CaAu$_2$Al (P6$_3$/mmc, #194)
functional: BLYP
volume of the unit cell: 177.9 Å³
number of formula units Z: 2

NaGeH (P2$_1$/m, #11)
functional: DFT (r2SCAN)
volume of the conventional unit cell: 105.3 Å³
number of atoms in the cell: 6

ZnGaGeN$_3$ (C222$_1$, #20)
functional: DFT (r2SCAN)
cell volume (24 atoms): 271.9 Å³
volume per atom: 11.33 Å³

FeBi$_2$ (I4/mcm, #140)
functional: DFT (r2SCAN)
cell volume: 285.1 Å³
number of atoms in the cell: 12

Mn3Ta2O8 (I41/a)
functional: HSEsol
unit cell volume (Z = 8): 1215 Å³

HfVGa (P4/nmm, #129)
functional: PET-MAD-S 1.6 (machine-learned potential)
conventional cell volume: 100.5 Å³
number of formula units Z: 2

Ca$_2$Sr$_2$SiGe (P$\bar{4}$m2, #115)
functional: DFT (LDA)
unit cell volume: 189.7 Å³
number of formula units Z: 1

Sr$_5$Ga$_9$ (R$\bar{3}$m, #166)
functional: DFT (r2SCAN)
unit cell volume (hexagonal axes): 1004 Å³
number of atoms in the cell: 42

Cs$_3$AsS$_4$ (I$\bar{4}$3m, #217)
functional: hybrid DFT (HSE06)
cell volume V (Z = 2): 601.2 Å³

MgYNi4 (F-43m)
functional: HSEsol
unit cell volume (Z = 4): 324.8 Å³
volume per atom: 13.53 Å³

C40 CrSi$_2$
functional: DFT-PBEsol
unit cell volume: 104.9 Å³
number of formula units Z: 3

PdNi$_2$InSb (P3m1, #156)
functional: DFT-PBEsol
volume of the conventional unit cell (5 atoms): 80.48 Å³

LaTc$_3$Si$_2$ (P6/mmm, #191)
functional: DFT (r2SCAN)
volume of the conventional unit cell (6 atoms): 103.9 Å³

MnFeNi$_2$ (P4/mmm, #123)
functional: DFT-PBEsol
conventional cell volume (4 atoms): 43.36 Å³
volume per atom: 10.84 Å³

Rb$_2$Pt$_3$NpO$_{12}$ (R$\bar{3}$m, #166)
functional: DFT (r2SCAN)
unit cell volume (hexagonal axes): 817.6 Å³
number of formula units Z: 3

Sr3AgZn (P21/m)
functional: DFT-PBEsol
unit cell volume (Z = 2): 336.7 Å³